Computed values

| compound | space group | functional | result |
|---|---|---|---|
| lithium trivanadate | P2$_1$/m, monoclinic | optB86b-vdW | unit cell volume 269.5 Å³; number of formula units Z 2; volume per atom 11.23 Å³ |
| FeGe$_3$O$_8$H | Pm, monoclinic | r2SCAN | unit cell volume (13 atoms) 117.4 Å³ |
| AlAg$_2$SbSe$_4$ | Cmme, orthorhombic | PBEsol | unit cell volume (Z = 4) 682.8 Å³; volume per atom 21.34 Å³ |
| Pt$_3$Mg$_5$ | Cmmm, orthorhombic | PBEsol | conventional cell volume (16 atoms) 262.0 Å³ |